{"compound": "C20H24Cl2N8Ru", "space_group": "I4, No. 79", "method": "r2SCAN+rVV10", "electron effective mass [m₀]": 6.00}